TiSeI (P21/m) by r²SCAN+rVV10 → unit-cell volume 162.3 Å³, number of formula units Z 2
KZnSb (P-6m2) by SCAN → unit-cell volume (3 atoms) 92.16 Å³
Cs5AuTe2 (P63/mmc) by PBE → unit-cell volume 1002 Å³, number of formula units Z 2, volume per atom 62.60 Å³
Ga2BP3 (P3m1) by PBEsol → unit-cell volume (Z = 1) 103.1 Å³
BeZnSe2 (Pmc21) by r2SCAN → unit-cell volume (8 atoms) 158.8 Å³
CoFe2ScIn2AlO10 (R3m) by r²SCAN+U → unit-cell volume (hexagonal axes, 51 atoms) 582.9 Å³
Li (Fm-3m) by LDA → unit-cell volume (4 atoms) 76.59 Å³, volume per atom 19.15 Å³
Bi2AlO4F (C2/m) by PBEsol → unit-cell volume (Z = 2) 231.2 Å³
RbRhS2 (R-3m) by r²SCANh → unit-cell volume (hexagonal axes, 12 atoms) 251.1 Å³, volume per atom 20.93 Å³
Rb2ReI6 (Fm-3m) by r²SCAN+rVV10 → unit-cell volume 1428 Å³, number of formula units Z 4
LaMgPO (R-3m) by r2SCAN → unit-cell volume (hexagonal axes, Z = 6) 475.1 Å³, volume per atom 19.79 Å³
cubic HfO2 by PBEsol → unit-cell volume (Z = 4) 128.5 Å³